First-principles data

La3PdPt2 (space group R-3c) was studied in r2SCAN, where its width of hyperbolic range equals 0.00 eV and its mean interband ε2 from 800 to 2500 nm equals 27.
Mg5Pt4Cu (space group P4/mmm) was studied in r2SCAN, where its width of hyperbolic range equals 0.00 eV and its mean interband ε2 from 800 to 2500 nm equals 32.
TiAgAl6 (space group No. 187) was studied in r2SCAN, where its width of hyperbolic range equals 0.00 eV and its mean interband ε2 from 800 to 2500 nm equals 53.
Within r2SCAN, SrNi5Si3 (space group Cmcm) is found to have a width of hyperbolic range of 0.00 eV and a mean interband ε2 from 800 to 2500 nm of 38.
Mg3PdGa12 (space group No. 123) was studied in r2SCAN, where its width of hyperbolic range equals 0.00 eV and its mean interband ε2 from 800 to 2500 nm equals 97.
Within r2SCAN, SrMgIn6 (space group Amm2) is found to have a width of hyperbolic range of 0.00 eV and a mean interband ε2 from 800 to 2500 nm of 69.
Within r2SCAN, Au4Bi (space group No. 74) is found to have a width of hyperbolic range of 0.00 eV and a mean interband ε2 from 800 to 2500 nm of 52.
Within r2SCAN, Ag2AuSn (space group No. 119) is found to have a width of hyperbolic range of 0.00 eV and a mean interband ε2 from 800 to 2500 nm of 52.
Within r2SCAN, Ba2AgIn3Ga4 (space group No. 115) is found to have a width of hyperbolic range of 0.00 eV and a mean interband ε2 from 800 to 2500 nm of 30.
CaAg3In2 (space group No. 12) was studied in r2SCAN, where its width of hyperbolic range equals 0.00 eV and its mean interband ε2 from 800 to 2500 nm equals 47.
Dy2CuGe6 (space group No. 38) was studied in r2SCAN, where its width of hyperbolic range equals 0.00 eV and its mean interband ε2 from 800 to 2500 nm equals 51.
Within r2SCAN, Y3Cu2Al (space group No. 123) is found to have a width of hyperbolic range of 0.00 eV and a mean interband ε2 from 800 to 2500 nm of 32.